Compound; Space group; Theory; Result
AgCo3Ir2; Pmm2; PBEsol+DMFT; Sommerfeld coefficient γ 66.12 mJ/(mol K²)
Au3Ir2; Pmmn; PET-MAD, harmonic, on a structure that the potential relaxed and DFT didn't; "upper edge divided by lower edge of the lowest-frequency gap in the phonon spectrum computed with a machine-learning force field (1 without a gap) 1; ZPE (MLIP) 19.1 meV atom⁻¹; MLIP vibrational entropy S_vib at 298 K 223.5 J/(mol K)"